Computed values

| Crystal | Space group | Functional | Result |
|---|---|---|---|
| Mo₂PtRh | I4/mmm, tetragonal | MACE-MPA-0 (machine-learned potential) | conventional cell volume (8 atoms) 120.9 Å³ |
| BaCuSb | P6₃/mmc, hexagonal | r2SCANh | conventional cell volume (Z = 2) 175.5 Å³; volume per atom 29.25 Å³ |